First-principles data

1. intermetallic Mg3Pd [Cmcm]: DFT-PBE conventional cell volume (Z = 4) 322.6 Å³
2. ordered InTe0.125S0.125Se0.75 [Cm]: r2SCAN+D3(BJ) conventional cell volume (32 atoms) 960.7 Å³, volume per atom 30.02 Å³
3. lead gold iodide Pb2Au3I13 [R-3]: DFT-PBE conventional cell volume (hexagonal axes, 54 atoms) 5459 Å³
4. tantalum titanium tin sulfide TaTi2SnS8 [P2/m]: rev-vdW-DF2 conventional cell volume (Z = 1) 241.1 Å³
5. orthorhombic nickel monosilicide [Pnma]: vdW-DF2 conventional cell volume (Z = 4) 106.2 Å³, volume per atom 13.28 Å³
6. zinc-blende ZnTe: DFT-PBEsol conventional cell volume (8 atoms) 223.9 Å³, volume per atom 27.98 Å³
7. strontium silver gold antimonide SrAg3AuSb2 [R3m]: DFT-PBEsol conventional cell volume (hexagonal axes, Z = 3) 470.5 Å³
8. niobium titanium nitride NbTiN [P4/nmm]: AM05 conventional cell volume (Z = 2) 75.99 Å³, volume per atom 12.66 Å³
9. cubic perovskite rubidium nickel trifluoride: DFT-PBE conventional cell volume 70.05 Å³, number of formula units Z 1, volume per atom 14.01 Å³
10. barium iron scandium oxide Ba2FeScO5 [Cmc21]: r2SCAN+U conventional cell volume (Z = 4) 562.0 Å³
11. cobalt tin fluoride CoSn2F11 [Ibam]: r2SCAN+U conventional cell volume 734.2 Å³, number of formula units Z 4, volume per atom 13.11 Å³
12. calcium rhodium osmium oxide Ca2RhOsO6 [P21/c]: DFT (r2SCAN) conventional cell volume 228.8 Å³, number of atoms in the cell 20